Simulation summary

NbS2 (space group Cm) / PBE+D3(BJ) / volume of the conventional unit cell (Z = 2) 110.9 Å³ / volume per atom 18.48 Å³
Sr3Fe4O9 (space group Im-3) / r2SCAN+U / cell volume (Z = 8) 2111 Å³
GaIn4P4As (space group R3m) / SevenNet-0 (machine-learned potential) / cell volume (hexagonal axes, 30 atoms) 775.8 Å³
rocksalt yttrium monoantimonide / RPBE / volume of the unit cell 245.0 Å³ / number of formula units Z 4 / volume per atom 30.63 Å³
SrZn4Al (space group Cmmm) / r2SCAN / cell volume (Z = 2) 222.1 Å³ / volume per atom 18.51 Å³
RbNaSe (space group P4/nmm) / r2SCAN / cell volume V 185.7 Å³ / number of formula units Z 2
YTi2Ni9 (space group R-3m) / N12 / volume of the unit cell (hexagonal axes) 449.9 Å³ / number of formula units Z 3
C10H6As4O4 (space group Fmmm) / rVV10 / volume of the unit cell (96 atoms) 1432 Å³
CoFe (space group Pm-3m) / PET-OMat-S (machine-learned potential) / conventional cell volume (2 atoms) 22.96 Å³
Ag2MgGeTe4 (space group R-3m) / r2SCAN+rVV10 / cell volume (hexagonal axes) 600.5 Å³ / number of formula units Z 3
PdNi2Ga (space group P4/mmm) / HSE06 (remark: doubtful: it relaxed to a cell whose proportions differ from the given one's by over 8%) / unit cell volume (4 atoms) 51.63 Å³
RbAu3Se2 (space group P-3m1) / PBE / unit cell volume (Z = 1) 192.7 Å³